DFT results

Calculations on vacancy-ordered double perovskite Cs2PdI6 with HSE06 + spin-orbit coupling yield a ni(600 K) of 2.1e+18 per cm³ and a ni(900 K) of 1.6e+19 per cm³.
With r²SCAN+rVV10, we obtain for TlBiS2 (thallium bismuth sulfide) [R-3m] (at 300 K) an intragrain lattice thermal conductivity along a for a grain size of 100 nm of 1.2 W/m·K, a grain-interior phonon thermal conductivity parallel to b at 100 nm grain size of 1.2 W/m·K and a c-axis κph within one 100 nm crystallite of 0.84 W/m·K.
Calculations on Zr2SnSe3Te3 [P3m1] with rVV10 yield a calculated bandgap of 0.00 eV.
Calculations on AgNb3O8 [Ibam] with r2SCAN meta-GGA yield an ε∞ (r2SCAN) of 6.49.